Formula  Space group  Functional  Unit cell volume [Å³]  Number of formula units Z  Volume per atom [Å³]
Cd3Zn5  Pmm2, orthorhombic  PBEsol  135.5  1  16.93